DFT results

Mg$_{2}$LaZn$_{2}$ (I4/mmm, no. 139); DFT-HSE06; lowest ω$_{opt}$(Γ) (< 0 if imaginary) 92.72 cm-1
LaSe$_{2}$ (C2/m, no. 12); WC; lowest ω$_{opt}$(Γ) (< 0 if imaginary) 54.67 cm-1
LiAlS$_{2}$ (P$\bar{3}$m1, no. 164); PET-MAD-S 1.6 (machine-learned potential); lowest ω$_{opt}$(Γ) (< 0 if imaginary) 177.2 cm-1; Tr(κ$_{L}$)/3 at 300 K 5.383 W m⁻¹ K⁻¹; in-plane (⊥ c) lattice thermal conductivity at 300 K 6.795 W m⁻¹ K⁻¹; c-axis phonon thermal conductivity κ$_{ph}$ at T = 300 K 2.559 W m⁻¹ K⁻¹; mean κ$_{lat}$ of the monoisotopic crystal at T = 300 K 5.459 W m⁻¹ K⁻¹
Nb2CrB6 (P6/mmm); DFT-PBEsol; lowest ω$_{opt}$(Γ) (< 0 if imaginary) 173.3 cm-1
Ba2Mg2As2O (I4/mmm); MACE-MPA-0 (machine-learned potential); lowest ω$_{opt}$(Γ) (< 0 if imaginary) 62.18 cm-1
HfNi$_{2}$Si$_{2}$ (I4/mmm, no. 139), external pressure of 20 GPa; DFT-PBEsol; lowest ω$_{opt}$(Γ) (< 0 if imaginary) 170.3 cm-1
Zr$_{3}$CuAu$_{2}$Ga$_{3}$Sn$_{3}$ (P$\bar{1}$, no. 2), under biaxial strain of -2% in the (010) plane; DFT-PBEsol; lowest ω$_{opt}$(Γ) (< 0 if imaginary) 38.50 cm-1
TiFeO$_{3}$ (Amm2, no. 38); DFT-PBEsol; lowest ω$_{opt}$(Γ) (< 0 if imaginary) 95.52 cm-1